Computed values

compound; space group; theory; result
La₂AgGa; Fm3̄m; r²SCAN; "electron occupation of the 5d subshell per lanthanum atom 2.1; normalized first moment of the occupied La 5d projected density of states about EF -1.81 eV; electron occupation of the 4f subshell per lanthanum atom 0.2; normalized first moment of the occupied La 4f projected density of states about EF -1.18 eV; electron occupation of the 4d subshell per silver atom 9.7; normalized first moment of the occupied Ag 4d projected density of states about EF -5.00 eV"
Rb₂MgCl₄; I4/mmm; r2SCAN+rVV10; "electron occupation of the 4p subshell per rubidium atom 6.0; centre of gravity of the occupied Rb 4p states with respect to the top of the valence band -8.42 eV; electron occupation of the 3p subshell per chlorine atom 5.8; centre of gravity of the occupied Cl 3p states with respect to the top of the valence band -1.07 eV"
Sc₈Hf₂Zr; C2/m; r²SCAN; "electron occupation of the 3d subshell per scandium atom 1.8; normalized first moment of the occupied Sc 3d projected density of states about EF -0.96 eV; electron occupation of the 5d subshell per hafnium atom 3.2; normalized first moment of the occupied Hf 5d projected density of states about EF -1.12 eV; electron occupation of the 4d subshell per zirconium atom 3.3; normalized first moment of the occupied Zr 4d projected density of states about EF -1.17 eV"
YbPdIn₄; Cmcm; r²SCAN; "electron occupation of the 5s subshell per indium atom 1.0; normalized first moment of the occupied In 5s projected density of states about EF -5.63 eV; electron occupation of the 5p subshell per indium atom 2.0; normalized first moment of the occupied In 5p projected density of states about EF -3.13 eV"
BaIn₂Se₄; Fddd; r2SCAN+rVV10; "electron occupation of the 5p subshell per barium atom 6.0; centre of gravity of the occupied Ba 5p states with respect to the top of the valence band -12.06 eV; electron occupation of the 5s subshell per indium atom 1.0; centre of gravity of the occupied In 5s states with respect to the top of the valence band -5.43 eV; electron occupation of the 5p subshell per indium atom 1.6; electron occupation of the 4p subshell per selenium atom 4.8"
La₂Sc₃Rh₂; C2/m; r²SCAN; "electron occupation of the 5d subshell per lanthanum atom 2.4; normalized first moment of the occupied La 5d projected density of states about EF -1.56 eV; electron occupation of the 4f subshell per lanthanum atom 0.1; normalized first moment of the occupied La 4f projected density of states about EF -1.52 eV; electron occupation of the 3d subshell per scandium atom 1.7; normalized first moment of the occupied Sc 3d projected density of states about EF -1.75 eV"
Cu₂AuGe; Pnma; r²SCAN; "electron occupation of the 3d subshell per copper atom 9.8; normalized first moment of the occupied Cu 3d projected density of states about EF -3.11 eV; electron occupation of the 5d subshell per gold atom 9.6; normalized first moment of the occupied Au 5d projected density of states about EF -5.23 eV; electron occupation of the 4s subshell per germanium atom 1.7; normalized first moment of the occupied Ge 4s projected density of states about EF -8.71 eV"
BaAuF4; I4/mcm; r²SCAN; "electron occupation of the 5p subshell per barium atom 5.9; centre of gravity of the occupied Ba 5p states with respect to the top of the valence band -10.81 eV; electron occupation of the 5d subshell per gold atom 9.1; centre of gravity of the occupied Au 5d states with respect to the top of the valence band -2.72 eV; electron occupation of the 2p subshell per fluorine atom 5.7; centre of gravity of the occupied F 2p states with respect to the top of the valence band -3.96 eV"
CuAuBr₄; C2/c; r2SCAN+rVV10; "electron occupation of the 3d subshell per copper atom 9.7; centre of gravity of the occupied Cu 3d states with respect to the top of the valence band -1.02 eV; electron occupation of the 5d subshell per gold atom 9.3; centre of gravity of the occupied Au 5d states with respect to the top of the valence band -4.39 eV; electron occupation of the 4p subshell per bromine atom 5.3; centre of gravity of the occupied Br 4p states with respect to the top of the valence band -2.94 eV"
Ca₂Co; I4/mmm; r²SCAN; "electron occupation of the 3d subshell per cobalt atom 8.0; normalized first moment of the occupied Co 3d projected density of states about EF -1.33 eV"
Cs₃Pb₂PaO₆; P3̄m1; r²SCAN; "electron occupation of the 5p subshell per cesium atom 5.9; centre of gravity of the occupied Cs 5p states with respect to the top of the valence band -7.33 eV; electron occupation of the 6s subshell per lead atom 1.6; centre of gravity of the occupied Pb 6s states with respect to the top of the valence band -6.17 eV; electron occupation of the 6p subshell per lead atom 1.4; centre of gravity of the occupied Pb 6p states with respect to the top of the valence band -2.11 eV"
La₆MnGe₂S₁₄; P3; r²SCAN; "electron occupation of the 5d subshell per lanthanum atom 1.7; electron occupation of the 4f subshell per lanthanum atom 0.2; centre of gravity of the occupied La 4f states with respect to the top of the valence band -1.90 eV; electron occupation of the 3d subshell per manganese atom 5.3; centre of gravity of the occupied Mn 3d states with respect to the top of the valence band -2.59 eV; electron occupation of the 4s subshell per germanium atom 1.2"